Simulation summary

With DFT-r2SCAN, we obtain for the (100) tetragonal SrAg2GeS4 surface (I-42m, tetragonal) a specific surface energy of 0.31 J/m2.

Calculations on the (100) tetragonal ErB2C2 surface (P4/mbm, tetragonal) (outermost layer Er, subsurface B) with DFT-r2SCAN yield a workfunction of 2.89 eV.